With revTPSS, we obtain for Pt4InSb3 in P63/mmc a volume of the unit cell (Z = 2) of 328.5 Å³.
With DFT (r2SCAN), we obtain for monoclinic F₆LaTl in P2₁/m, #11 a unit cell volume of 213.6 Å³ and a number of formula units Z of 2.
With DFT (r2SCAN), we obtain for tetragonal BaO₇Sr₂Ti₂ in I4/mmm, #139 a unit cell volume (Z = 2) of 319.4 Å³.
Calculations on tetragonal As₂Mg in I4₁22, #98 with r²SCAN+rVV10 yield a unit cell volume (12 atoms) of 286.3 Å³.
With revPBE, we obtain for tetragonal zinc dibromide in I4₁/acd, #142 (remark: it relaxed far from the starting structure) a cell volume of 4118 Å³ and a number of formula units Z of 32.
With r²SCAN+rVV10, we obtain for trigonal H₄Mg₃O₅ in P3̄m1, #164 a cell volume of 97.92 Å³, a number of formula units Z of 1 and a volume per atom of 8.160 Å³.
With DFT (r2SCAN), we obtain for GaZn5 in P-3m1 a volume of the conventional unit cell of 89.30 Å³ and a number of formula units Z of 1.
Calculations on Ba2Mn3As4 in Imm2 with DFT (r2SCAN) yield a unit-cell volume of 878.4 Å³ and a number of atoms in the cell of 36.